## monoclinic C8H6O2 (P2_1/c)
r²SCAN+rVV10 results
me* at 6° from c: 3.6 m_0
effective electron mass in the b direction: 4.7 m_0
me* at 6° from the (100) plane normal: 6.6 m_0

## Li4MnFe3(BO3)4 (P1)
r²SCAN+U results
me* at 11° from c: 0.94 m_0
electron effective mass along a direction 9° from [1−10]: 1.2 m_0
electron effective mass along a direction 12° from [110]: 1.6 m_0